Calculated properties

Within DFT (r2SCAN), Ir2B3 (P63/mmc) is found to have a softest optical mode frequency at q = 0 (negative if unstable) of 75.59 cm-1 and a constant-pressure heat capacity at room temperature of 93.70 J/(mol K).

Within DFT (r2SCAN), In5 La1 Pd2 (#71) is found to have an E above hull of 46 meV/atom, an E<sub>coh</sub> of 3.61 eV per atom, a density of states at the Fermi level of 0.36 per eV per atom, a γ<sub>bare</sub> of 6.80 mJ/(mol K²) and a crystal density of 8.35 g cm⁻³.

Au1 Ba1 Ge1 (#194) was studied in DFT (r2SCAN), where its E above hull equals 35 meV/atom, its E<sub>coh</sub> equals 3.84 eV per atom, its density of states at the Fermi level equals 0.77 per eV per atom, its γ<sub>bare</sub> equals 5.46 mJ/(mol K²), its crystal density equals 7.98 g cm⁻³ and its formation energy E<sub>f</sub> calculated with spin–orbit coupling (SOC) equals -0.735 eV per atom.

Ga3 N4 Y1 (#36) was studied in PET-MAD, harmonic, on a structure that the potential relaxed and DFT didn't, where its ω<sub>upper</sub>/ω<sub>lower</sub> of the lowest phonon gap (MLIP, 1 if none) equals 1, its ZPE (MLIP) equals 70.7 meV/atom and its vibrational entropy at 298 K from a machine-learning potential equals 143.2 J/(mol K).

TiNi2Au (Pmmn) was studied in DFT (r2SCAN), where its E above hull equals 79 meV/atom, its E<sub>coh</sub> equals 4.71 eV per atom, its density of states at the Fermi level equals 0.56 per eV per atom, its γ<sub>bare</sub> equals 5.24 mJ/(mol K²), its crystal density equals 11.38 g cm⁻³ and its formation energy E<sub>f</sub> calculated with spin–orbit coupling (SOC) equals -0.380 eV per atom.

Within DFT (r2SCAN), ScTi5Sn3 (P63/mcm) is found to have an E above hull of 71 meV/atom, an E<sub>coh</sub> of 4.52 eV per atom, a density of states at the Fermi level of 0.52 per eV per atom, a γ<sub>bare</sub> of 11.07 mJ/(mol K²), a crystal density of 6.23 g cm⁻³ and a formation energy E<sub>f</sub> calculated with spin–orbit coupling (SOC) of -0.383 eV per atom.

Ba1 C1 Fe1 (#129) was studied in r²SCAN+rVV10, where its E above hull equals 177 meV/atom, its E<sub>coh</sub> equals 4.86 eV per atom, its density of states at the Fermi level equals 0.62 per eV per atom, its γ<sub>bare</sub> equals 4.41 mJ/(mol K²) and its crystal density equals 5.58 g cm⁻³.

Ga3 Rh1 Ti12 (#123) was studied in DFT (r2SCAN), where its E above hull equals 65 meV/atom, its E<sub>coh</sub> equals 4.70 eV per atom, its density of states at the Fermi level equals 0.94 per eV per atom, its γ<sub>bare</sub> equals 35.5 mJ/(mol K²) and its crystal density equals 5.71 g cm⁻³.

Within PBEsol+DMFT, O4 Ti2 V1 (#43) is found to have a Sommerfeld coefficient γ of 50.533 mJ/(mol K²).

Within DFT (r2SCAN), Mg5Ga2Bi (I4/mcm) is found to have an E above hull of 75 meV/atom, an E<sub>coh</sub> of 2.20 eV per atom, a density of states at the Fermi level of 0.41 per eV per atom, a γ<sub>bare</sub> of 7.84 mJ/(mol K²), a crystal density of 4.36 g cm⁻³ and a formation energy E<sub>f</sub> calculated with spin–orbit coupling (SOC) of -0.127 eV per atom.

Mg3CuZn8 (R3m) was studied in DFT (r2SCAN), where its E above hull equals 54 meV/atom, its E<sub>coh</sub> equals 1.83 eV per atom, its density of states at the Fermi level equals 0.22 per eV per atom, its γ<sub>bare</sub> equals 6.4 mJ/(mol K²) and its crystal density equals 5.95 g cm⁻³.

Within DFT (r2SCAN), Al1 Ir3 Si4 Y2 (#115) is found to have an E above hull of 62 meV/atom, an E<sub>coh</sub> of 6.18 eV per atom, a density of states at the Fermi level of 0.45 per eV per atom, a γ<sub>bare</sub> of 10.5 mJ/(mol K²), a crystal density of 8.82 g cm⁻³ and a formation energy E<sub>f</sub> calculated with spin–orbit coupling (SOC) of -0.988 eV per atom.

Within DFT (r2SCAN), La7 Sc1 (#225) is found to have an E above hull of 28 meV/atom, an E<sub>coh</sub> of 3.91 eV per atom, a density of states at the Fermi level of 1.38 per eV per atom, a γ<sub>bare</sub> of 26.08 mJ/(mol K²) and a crystal density of 6.00 g cm⁻³.

Within DFT (r2SCAN), Co1 Ni2 (#139) is found to have an E above hull of 6 meV/atom, an E<sub>coh</sub> of 4.69 eV per atom, a density of states at the Fermi level of 0.76 per eV per atom, a γ<sub>bare</sub> of 5.34 mJ/(mol K²) and a crystal density of 9.24 g cm⁻³.

Within DFT (r2SCAN), CeY2N3 (P-3m1) is found to have an E above hull of 12 meV/atom, an E<sub>coh</sub> of 6.29 eV per atom, a density of states at the Fermi level of 0.33 per eV per atom, a γ<sub>bare</sub> of 4.62 mJ/(mol K²) and a crystal density of 6.55 g cm⁻³.

Ag1 Al1 In2 O5 (#187) was studied in a learned potential, harmonic, on a structure that the potential relaxed and DFT didn't, where its ω<sub>upper</sub>/ω<sub>lower</sub> of the lowest phonon gap (MLIP, 1 if none) equals 1, its ZPE (MLIP) equals 67.8 meV/atom and its vibrational entropy at 298 K from a machine-learning potential equals 176.4 J/(mol K).

Within DFT (r2SCAN), Fe1 Zr2 (#62) is found to have an E above hull of 150 meV/atom, an E<sub>coh</sub> of 5.30 eV per atom, a density of states at the Fermi level of 0.87 per eV per atom, a γ<sub>bare</sub> of 6.12 mJ/(mol K²) and a crystal density of 6.92 g cm⁻³.

Within r²SCAN+rVV10, melt-quenched amorphous Si<sub>5</sub>Te<sub>49</sub>Se<sub>46</sub> (at.%) (remark: a learned potential made the glass) is found to have a phonon contribution to the entropy at room temperature of 5.65 k_B per atom and a ZPE of 22.1 meV/atom.

CePdCd (P-62m) was studied in DFT (r2SCAN), where its E above hull equals 0.0 meV/atom, its E<sub>coh</sub> equals 3.71 eV per atom, its density of states at the Fermi level equals 0.88 per eV per atom, its γ<sub>bare</sub> equals 6.24 mJ/(mol K²) and its crystal density equals 8.54 g cm⁻³.

Within DFT (r2SCAN), K1 S1 Sc1 Se1 (#160) is found to have a constant-volume heat capacity at 50 K of 26.0 J/(mol K), a constant-volume heat capacity at 100 K of 62.0 J/(mol K), a constant-volume heat capacity at 200 K of 87.2 J/(mol K), a constant-volume heat capacity at 298 K of 93.6 J/(mol K), a constant-volume heat capacity at 600 K of 98.4 J/(mol K) and a constant-volume heat capacity at 1000 K of 99.2 J/(mol K).

Au2 Si2 Sr1 (#139) was studied in DFT (r2SCAN), where its E above hull equals 108 meV/atom, its E<sub>coh</sub> equals 4.02 eV per atom, its density of states at the Fermi level equals 0.41 per eV per atom, its γ<sub>bare</sub> equals 4.85 mJ/(mol K²), its crystal density equals 8.65 g cm⁻³ and its formation energy E<sub>f</sub> calculated with spin–orbit coupling (SOC) equals -0.454 eV per atom.

a-Fe<sub>73</sub>Ni<sub>7</sub>B<sub>20</sub> (at.%) was studied in DFT (r2SCAN) (remark: a learned potential made the glass), where its phonon contribution to the entropy at room temperature equals 2.97 k_B per atom and its ZPE equals 48.8 meV/atom.

PdNi2InSb (P3m1) (+3% biaxial strain in the (0001) plane, other dimensions held) was studied in PBEsol+DMFT, where its Sommerfeld coefficient γ equals 9.090 mJ/(mol K²).

bulk PdPb<sub>2</sub> was studied in DFT (r2SCAN), where its relative formation volume ΔV<sub>f</sub>/V<sub>elements</sub> equals -8.22 %, its enthalpy of formation equals -64.2 kJ/mol and its E<sub>hull</sub> (compound itself excluded from the hull) equals -17.7 kJ/mol.

P1 Rh1 Se1 (#198) was studied in DFT (r2SCAN), where its softest optical mode frequency at q = 0 (negative if unstable) equals 146.1 cm-1, its mean linear thermal expansivity at room temperature equals 6.616 10⁻⁶/K, its mode-averaged Grüneisen parameter at room temperature equals 1.437, its constant-pressure heat capacity at room temperature equals 66.03 J/(mol K) and its 298.15 K entropy equals 70.35 J/(mol K).

NaNiF3 (Pnma) was studied in r²SCAN+U, where its phonon contribution to the entropy (T = 50 K) equals 6.5 J/(mol K), its phonon contribution to the entropy (T = 100 K) equals 29.5 J/(mol K), its phonon contribution to the entropy (T = 200 K) equals 80.0 J/(mol K), its phonon contribution to the entropy (T = 298 K) equals 120.5 J/(mol K), its phonon contribution to the entropy (T = 600 K) equals 201.0 J/(mol K) and its phonon contribution to the entropy (T = 1000 K) equals 263.0 J/(mol K).

Ti3Mn2Fe (P4/mmm) (-1.5% biaxial strain in the (001) plane) was studied in PBEsol+DMFT, where its Sommerfeld coefficient γ equals 12.696 mJ/(mol K²).

Within PBEsol+DMFT, a (110)-oriented Al5 Co1 Cu2 Ni2 surface (#99) (4.1 Å film) is found to have a Sommerfeld coefficient γ of 12.54 mJ/(mol K²).

Within DFT (r2SCAN), Sr2AuGa (P21/m) is found to have an E above hull of 50 meV/atom, an E<sub>coh</sub> of 3.07 eV per atom, a density of states at the Fermi level of 0.65 per eV per atom, a γ<sub>bare</sub> of 6.08 mJ/(mol K²), a crystal density of 6.03 g cm⁻³ and a formation energy E<sub>f</sub> calculated with spin–orbit coupling (SOC) of -0.621 eV per atom.

C1 Co1 Cr1 Ga1 (#164) was studied in DFT (r2SCAN), where its E above hull equals 105 meV/atom, its E<sub>coh</sub> equals 4.66 eV per atom, its density of states at the Fermi level equals 0.44 per eV per atom, its γ<sub>bare</sub> equals 4.12 mJ/(mol K²) and its crystal density equals 7.43 g cm⁻³.

Ag1 In3 Sb2 Te2 (#115) was studied in r²SCAN+rVV10, harmonic, where its upper limit of the r2SCAN phonon spectrum equals 190 cm-1, its harmonic vibrational entropy at 298 K from r2SCAN equals 366.4 J/(mol K), its largest imaginary phonon frequency (r2SCAN, given as negative, 0 if none) equals 0 cm-1, its 1D u<sub>rms</sub>(Te) at 0 K (r2SCAN) equals 0.0431 Å, its average vibrational frequency of Te (r2SCAN) equals 106 cm-1 and its Te-sublattice mean force constant at the r2SCAN level equals 103 N/m.

Within harmonic phonons in HSE06 (with PBEsol+U's Born charges), As1 Li1 Mn1 (#129) is found to have an upper edge divided by lower edge of the lowest-frequency gap in the HSE06 phonon spectrum (set to 1 without a gap) of 1.21, a HSE06 zero-point energy of 33.2 meV/atom, a HSE06 vibrational entropy S<sub>vib</sub> at 298 K of 96.6 J/(mol K) and a HSE06 harmonic constant-volume heat capacity C<sub>V</sub> at 298 K of 69.6 J/(mol K).